r²SCAN+rVV10 predicts that C2/c Nb2O5(001) on Pm-3m Ca3PN(110) has a work of separation of 1.22 J/m² and a shortest distance across of 2.28 Å. r²SCAN predicts that hexagonal sodium niobium sulfide (NaNbS2) [P6_3/mmc] has a bulk modulus of 83 GPa. r²SCAN+rVV10 gives tetragonal K2HgO2(110) deposited on TiO2(101) [I4_1/amd] a work of separation of 1.09 J/m², a shortest distance across of 2.14 Å and an interface dipole of -2.96 eV. PET-MAD-S 1.6 (machine-learned potential) gives hexagonal intermetallic SrLi2Al3 [P6/mmm] a bulk modulus of 40 GPa. r²SCAN gives hexagonal magnesium copper phosphide (MgCuP) [P-62m] a mean Bader charge (Mg) of 1.67 e, a mean Bader charge (Cu) of 0.04 e and a mean Bader charge (P) of -1.71 e. r²SCAN gives orthorhombic intermetallic CaAuIn [Pnma] a shear modulus of 24 GPa and a Young's modulus of 64 GPa. r²SCAN+rVV10 predicts that R-3m PtCoO2(01-12) on P-62m TaN(11-20) has a shortest distance across of 1.88 Å. PBEsol predicts that tetragonal beryllium cadmium sulfide (BeCd3S4) [I-42m] (+2% strain applied along the [110] axis) has a computed smallest direct gap of 1.575 eV. r²SCAN shifted to the HSE06 gap predicts that tetragonal potassium radium bismuth oxide (KRaBiO4) [I4mm] has a refractive index at long wavelengths of 2.05, an electronic permittivity of 4.18, a refractive index at 589 nm of 2.16, a birefringence at long wavelengths of 0.102, a birefringence at 589 nm of 0.120 and an onset of direct absorption at 1 per μm of 2.74 eV. r²SCAN+rVV10 predicts that orthorhombic YGe3(010) deposited on monoclinic CuAl(001) has a work of separation of 2.54 J/m², a shortest distance across of 2.51 Å and a contact potential of 0.309 eV. r²SCAN+rVV10 gives hexagonal copper tin phosphide (CuSnP) [P6_3mc] a density of 5.93 g/cm³, an energy above competing phases of 192 meV/atom, a cohesive energy of 3.62 eV/atom and a states at Fermi level of 0.23 per eV per atom. r²SCAN predicts that tetragonal intermetallic RuRh4In5 [P4/mmm] has a states at the Fermi level per eV per atom of its element (Ru 4d) of 0.54, a states at the Fermi level per eV per atom of its element (Rh 4d) of 0.44, a states at the Fermi level per eV per atom of its element (In 5s) of 0.009 and a states at the Fermi level per eV per atom of its element (In 5p) of 0.14.